Crystal, Space group, System, Theory, Remark, Result
PdIrSe6, P-1, -, r²SCAN+rVV10 shifted to the HSE06 gap, -, calculated E_onset − E_g 0.23 eV; threshold energy for direct absorption of 10 per micrometer 1.06 eV; direct absorption coefficient at 589 nm 11 per μm; theoretical maximum power conversion efficiency of a 0.5 μm thick solar cell from direct absorption 22.0 %
GeCu2O4, C2/c, +2.4% uniaxial strain along [100], r2SCAN meta-GGA, without LO-TO splitting, maximum zone-center phonon frequency (no LO-TO splitting) 766 1/cm
tetragonal B4Rh4Sc, P4_2/nmc, -, r2SCAN meta-GGA, -, avg. Bader vol. (Sc) 10.6 Å³; avg. Bader vol. (Rh) 15.0 Å³; avg. Bader vol. (B) 7.7 Å³
monoclinic Na2NiO6Pu, P2_1/c, -, r²SCAN+U, -, volume 11 Å3/atom
zinc-blende gallium arsenide, -, sulfur-magnesium pair (S_As–Mg_Ga), r2SCAN meta-GGA, -, association energy for Mg_Ga^- + S_As^+ -> (Mg_Ga–S_As)^0 (energy cost of separating the pair) 0.81 eV
hexagonal Au2NiSc3Zn3, P-62m, -, r2SCAN meta-GGA, -, color coordinate L* 81; redness (a*) 0.00; color parameter b* 5; CIELAB chroma C* 5
monoclinic BeLu2Si, P2_1/m, -, r2SCAN meta-GGA, -, volume 20 Å3/atom
Sr6Fe(CN2)2N3, P21212, -, r2SCAN meta-GGA, -, formation energy per atom -0.9 eV per atom